First-principles data

formula, symmetry, functional, remark, result
ScBi15O24, P1, r2SCANh, -, unit cell volume 716.0 Å³; number of formula units Z 1
Ir2ZnGe, Fm-3m, r2SCAN, -, conventional cell volume (Z = 4) 220.8 Å³
MnWO4, Cmcm, MACE-MPA-0 (machine-learned potential), not the ground state, unit-cell volume 379.2 Å³; number of formula units Z 4
ZnCdSSe, P3m1, RPBE, -, volume of the unit cell 105.7 Å³; number of formula units Z 1; volume per atom 26.42 Å³
antifluorite Mg2Ge, Fm-3m, LDA, -, unit cell volume 248.4 Å³; number of atoms in the cell 12
V2NbGe, Ama2, PET-MAD-S 1.6 (machine-learned potential), -, cell volume (Z = 4) 234.0 Å³; volume per atom 14.62 Å³
PtFe7, I4/mmm, LDA, -, unit cell volume (16 atoms) 179.8 Å³; volume per atom 11.24 Å³
WSbI, P-6m2, rev-vdW-DF2, -, conventional cell volume 144.7 Å³; number of formula units Z 2; volume per atom 24.12 Å³
Be3CdO4, I-42m, r2SCAN+rVV10, -, volume of the unit cell (16 atoms) 138.7 Å³
Cu63Cr, Fm-3m, r2SCAN, -, unit cell volume 2947 Å³; number of formula units Z 4
ZrGeO4 (zirconium germanate), P-4m2, PET-OMat-S (machine-learned potential), -, volume of the unit cell (Z = 1) 66.24 Å³
Ga2MgP2, R-3m, PBE, -, "cell volume (hexagonal axes, Z = 3) 296.6 Å³"
GaCr5Ge2, I4/mcm, r2SCAN, -, conventional cell volume 469.1 Å³; number of formula units Z 4; volume per atom 14.66 Å³
Zn16MnZr2, R3m, r2SCAN, -, "volume of the conventional unit cell (hexagonal axes, Z = 3) 841.3 Å³"
Pd3Ni2, P4/mmm, r2SCAN, -, volume of the conventional unit cell 132.7 Å³; number of formula units Z 2
LaFeO3 (lanthanum ferrite), R-3c, r2SCAN, doubtful, "unit cell volume (hexagonal axes, Z = 6) 365.1 Å³"